According to r2SCAN+U, samarium chromate(V) (SmCrO4) in I4122, No. 98 has a S_vib(50 K) of 8.4 J/(mol K), a S_vib(100 K) of 32.4 J/(mol K), a S_vib(200 K) of 83.4 J/(mol K), a S_vib(298 K) of 124.8 J/(mol K), a S_vib(600 K) of 213.0 J/(mol K) and a S_vib(1000 K) of 285.0 J/(mol K).
According to DFT-r2SCAN, manganese thiochromite (MnCr2S4) in C2/m, No. 12 has a S_vib(50 K) of 9.8 J/(mol K), a S_vib(100 K) of 43.4 J/(mol K), a S_vib(200 K) of 119.0 J/(mol K), a S_vib(298 K) of 177.1 J/(mol K), a S_vib(600 K) of 291.9 J/(mol K) and a S_vib(1000 K) of 379.4 J/(mol K).
According to DFT-r2SCAN, eta-CMn3W3 has a S_vib(50 K) of 14.0 J/(mol K), a S_vib(100 K) of 56.7 J/(mol K), a S_vib(200 K) of 135.1 J/(mol K), a S_vib(298 K) of 191.8 J/(mol K), a S_vib(600 K) of 303.8 J/(mol K) and a S_vib(1000 K) of 390.6 J/(mol K).
At the DFT-r2SCAN level, Ag2Ba in P6/mmm, No. 191 shows a S_vib(50 K) of 34.5 J/(mol K), a S_vib(100 K) of 75.9 J/(mol K), a S_vib(200 K) of 124.5 J/(mol K), a S_vib(298 K) of 153.6 J/(mol K), a S_vib(600 K) of 205.8 J/(mol K) and a S_vib(1000 K) of 243.9 J/(mol K).
According to DFT-r2SCAN, V4Zn5 in I4/mmm has a S_vib(50 K) of 20.7 J/(mol K), a S_vib(100 K) of 81.9 J/(mol K), a S_vib(200 K) of 197.1 J/(mol K), a S_vib(298 K) of 278.1 J/(mol K), a S_vib(600 K) of 429.3 J/(mol K) and a S_vib(1000 K) of 542.7 J/(mol K).
According to r2SCAN+U, BiMnIrO6 in P42nm has a S_vib(50 K) of 16.2 J/(mol K), a S_vib(100 K) of 50.4 J/(mol K), a S_vib(200 K) of 126.0 J/(mol K), a S_vib(298 K) of 189.9 J/(mol K), a S_vib(600 K) of 327.6 J/(mol K) and a S_vib(1000 K) of 437.4 J/(mol K).
At the r2SCAN+rVV10 level, B1 magnesium telluride (MgTe) shows a S_vib(50 K) of 10.8 J/(mol K), a S_vib(100 K) of 30.8 J/(mol K), a S_vib(200 K) of 59.8 J/(mol K), a S_vib(298 K) of 78.6 J/(mol K), a S_vib(600 K) of 112.8 J/(mol K) and a S_vib(1000 K) of 138.0 J/(mol K). In the lab, MgTe (hexagonal, P63mc) shows a standard entropy of 74.5 J/(mol K) (298 K).
At the r2SCAN+rVV10 level, CdCu2GeSTe3 in Cm, No. 8 shows a S_vib(50 K) of 53.6 J/(mol K), a S_vib(100 K) of 131.2 J/(mol K), a S_vib(200 K) of 244.8 J/(mol K), a S_vib(298 K) of 318.4 J/(mol K), a S_vib(600 K) of 454.4 J/(mol K) and a S_vib(1000 K) of 555.2 J/(mol K).
At the DFT-r2SCAN level, Ca3La3(BO3)5 in P63mc shows a S_vib(50 K) of 23 J/(mol K), a S_vib(100 K) of 109 J/(mol K), a S_vib(200 K) of 296 J/(mol K), a S_vib(298 K) of 452 J/(mol K), a S_vib(600 K) of 801 J/(mol K) and a S_vib(1000 K) of 1102 J/(mol K).
According to r2SCAN+U, ordered Mg0.5Zn0.5MnO3 in R3, No. 146 has a S_vib(50 K) of 2.5 J/(mol K), a S_vib(100 K) of 13.0 J/(mol K), a S_vib(200 K) of 44.0 J/(mol K), a S_vib(298 K) of 75.5 J/(mol K), a S_vib(600 K) of 148.0 J/(mol K) and a S_vib(1000 K) of 208.0 J/(mol K).
At the r2SCAN+U level, perovskite KCoF3 in Pm-3m shows a S_vib(50 K) of 11.0 J/(mol K), a S_vib(100 K) of 42.5 J/(mol K), a S_vib(200 K) of 100.0 J/(mol K), a S_vib(298 K) of 142.5 J/(mol K), a S_vib(600 K) of 224.5 J/(mol K) and a S_vib(1000 K) of 287.0 J/(mol K). In the lab, KCoF3 (Pm-3m) shows a standard entropy of 39.4 cal/(mol K) (298.15 K, calorimetry).
According to DFT-r2SCAN, LiBa4CuO4(CO3)2 in I-42m has a S_vib(50 K) of 43 J/(mol K), a S_vib(100 K) of 139 J/(mol K), a S_vib(200 K) of 304 J/(mol K), a S_vib(298 K) of 428 J/(mol K), a S_vib(600 K) of 686 J/(mol K) and a S_vib(1000 K) of 898 J/(mol K).
At the DFT-r2SCAN level, AgIrO6Te in P-31c, No. 163 shows a S_vib(50 K) of 20.7 J/(mol K), a S_vib(100 K) of 58.5 J/(mol K), a S_vib(200 K) of 132.3 J/(mol K), a S_vib(298 K) of 194.4 J/(mol K), a S_vib(600 K) of 329.4 J/(mol K) and a S_vib(1000 K) of 439.2 J/(mol K).
At the DFT-r2SCAN level, hexagonal Al4C4Si shows a S_vib(50 K) of 0.9 J/(mol K), a S_vib(100 K) of 12.6 J/(mol K), a S_vib(200 K) of 55.8 J/(mol K), a S_vib(298 K) of 103.5 J/(mol K), a S_vib(600 K) of 224.1 J/(mol K) and a S_vib(1000 K) of 329.4 J/(mol K).
According to DFT-r2SCAN, Li8Bi2PdO10 in C2/m has a S_vib(50 K) of 21 J/(mol K), a S_vib(100 K) of 86 J/(mol K), a S_vib(200 K) of 250 J/(mol K), a S_vib(298 K) of 397 J/(mol K), a S_vib(600 K) of 718 J/(mol K) and a S_vib(1000 K) of 974 J/(mol K).
According to DFT-r2SCAN, MgCrSe2 in P4/mmm has a S_vib(50 K) of 12.8 J/(mol K), a S_vib(100 K) of 46.0 J/(mol K), a S_vib(200 K) of 101.2 J/(mol K), a S_vib(298 K) of 138.0 J/(mol K), a S_vib(600 K) of 205.6 J/(mol K) and a S_vib(1000 K) of 256.0 J/(mol K).